DFT results

HfW5N6 (space group C2/m, no. 12) was studied in PBEsol, where its volume of the unit cell equals 255.9 Å³ and its number of atoms in the cell equals 24.
Within PBEsol, PbGe2SSe2 (space group P-3m1, no. 164) is found to have a unit-cell volume of 136.3 Å³, a number of atoms in the cell of 6 and a volume per atom of 22.71 Å³.
Within PBEsol, LiYbRhSb (space group F-43m, no. 216) is found to have a unit cell volume (16 atoms) of 281.8 Å³.
ScAlN2 (space group P4/mmm, no. 123) was studied in PBE, where its conventional cell volume equals 40.62 Å³, its number of formula units Z equals 1 and its volume per atom equals 10.15 Å³.
Within HSE06, MgScIrNi (space group F-43m) is found to have a cell volume (Z = 4) of 243.2 Å³.
Within PET-OMAD-S (machine-learned potential), Ta3NbC2 (space group Pm, no. 6) is found to have a unit-cell volume of 81.89 Å³ and a number of formula units Z of 1.
Within PET-MAD-S 1.6 (machine-learned potential), Cu2Al3 (space group P-3m1) is found to have a unit cell volume (Z = 1) of 72.95 Å³.
Within MS2, ZrMn2 (space group Fd-3m, no. 227) is found to have a conventional cell volume of 339.6 Å³, a number of formula units Z of 8 and a volume per atom of 14.15 Å³.
Zn4Te3O (space group P-43m) was studied in PBE+D4, where its unit cell volume equals 188.9 Å³ and its number of atoms in the cell equals 8.
Hg(AsF6)Cl (space group C2) was studied in r2SCAN, where its conventional cell volume equals 290.5 Å³ and its number of formula units Z equals 2.
BaNi2S3 (space group Cmcm, no. 63) was studied in r2SCAN, where its unit cell volume equals 500.6 Å³ and its number of formula units Z equals 4.
WMnAl (space group I4mm) was studied in PBEsol, where its unit cell volume (6 atoms) equals 79.77 Å³.
Within r2SCAN+rVV10, TlCuMgTe2 (space group I-4m2, no. 119) is found to have a unit cell volume (10 atoms) of 275.0 Å³ and a volume per atom of 27.50 Å³.
Within PBE, Sb4Ga3BN8 (space group Pm) is found to have a unit-cell volume of 247.2 Å³ and a number of formula units Z of 1.
Within PBEsol, Ag3Cd3In (space group Ama2, no. 40) is found to have a conventional cell volume (Z = 4) of 528.9 Å³ and a volume per atom of 18.89 Å³.
PbTe (space group P63/mmc, no. 194) was studied in r2SCAN+rVV10, where its cell volume (Z = 4) equals 275.6 Å³.